Computed values

The (21-30) surface of Bi3CuTi5 (space group P63/mcm, hexagonal) was studied in r²SCAN+rVV10, where its E_surf equals 1.42 J/m^2.

The (010) surface of Ga4Al2P4S3 (space group Imm2) was studied in r²SCAN, where its E_surf equals 0.77 J/m^2.

The (10-1) surface of Co7Ge3 (space group C2/m, monoclinic) was studied in r²SCAN, where its E_surf equals 1.63 J/m^2.

The (101) surface of Cu2SiTe4Zn (space group I-4, tetragonal) was studied in r²SCAN, where its E_surf equals 0.39 J/m^2.

The (011) surface of Li3N4NbSr2 (space group Pnnm, orthorhombic) (Li termination above Li and N) was studied in r²SCAN, where its E_surf equals 0.61 J/m^2.

Within r²SCAN+rVV10, the (0001) surface of Ge2Pt4Rh3Ru3 (space group P3m1, trigonal) is found to have an E_surf of 1.68 J/m^2.

The (111) surface of AgAu13Cu8Pd2 (space group Cmm2, orthorhombic) was studied in r²SCAN, where its E_surf equals 1.19 J/m^2.

The (221) surface of Hf3TiNi4Ge4 (space group P-43m) (no spin) was studied in r²SCAN (remark: may be polar), where its E_surf equals 2.35 J/m^2.